DFT results

| formula | symmetry | method | result |
|---|---|---|---|
| AgAu$_{5}$Pd$_{2}$ | Pbam | DFT-r2SCAN | Pd 4d projected DOS at the Fermi level (states/eV per Pd atom) 0.23; Ag 4d projected DOS at the Fermi level (states/eV per Ag atom) 0.065; Au 5d projected DOS at the Fermi level (states/eV per Au atom) 0.12 |
| AlMn$_{5}$Pt$_{6}$ | Cmmm | DFT-r2SCAN | Mn 3d projected DOS at the Fermi level (states/eV per Mn atom) 0.18; Pt 5d projected DOS at the Fermi level (states/eV per Pt atom) 0.15; Al 3p projected DOS at the Fermi level (states/eV per Al atom) 0.22 |
| Cs$_{5}$Hg$_{19}$ | I4/m | DFT-r2SCAN | Hg 5d projected DOS at the Fermi level (states/eV per Hg atom) 0.003 |
| Al$_{4}$CrRh$_{5}$ | P4/mmm | DFT-r2SCAN | Cr 3d projected DOS at the Fermi level (states/eV per Cr atom) 1.69; Rh 4d projected DOS at the Fermi level (states/eV per Rh atom) 0.53; Al 3p projected DOS at the Fermi level (states/eV per Al atom) 0.090 |
| B$_{2}$CaO$_{6}$Sc | R$\bar{3}$ | DFT-r2SCAN | Ca 3d projected DOS at the Fermi level (states/eV per Ca atom) 0.044; Sc 3d projected DOS at the Fermi level (states/eV per Sc atom) 0.14; B 2p projected DOS at the Fermi level (states/eV per B atom) 0.014; O 2p projected DOS at the Fermi level (states/eV per O atom) 0.70 |
| Al$_{2}$Ni$_{4}$Zr | P2$_{1}$/m | DFT-r2SCAN | Zr 4d projected DOS at the Fermi level (states/eV per Zr atom) 0.58; Ni 3d projected DOS at the Fermi level (states/eV per Ni atom) 0.49; Al 3p projected DOS at the Fermi level (states/eV per Al atom) 0.32 |
| YZrAu4 | P4/mmm | DFT-r2SCAN | Y 4d projected DOS at the Fermi level (states/eV per Y atom) 0.30; Zr 4d projected DOS at the Fermi level (states/eV per Zr atom) 0.89; Au 5d projected DOS at the Fermi level (states/eV per Au atom) 0.042 |
| Bi$_{3}$Ca$_{5}$ | P6$_{3}$/mcm | r2SCAN+rVV10 | Ca 3d projected DOS at the Fermi level (states/eV per Ca atom) 0.096; Bi 6s projected DOS at the Fermi level (states/eV per Bi atom) 0.004; Bi 6p projected DOS at the Fermi level (states/eV per Bi atom) 0.030 |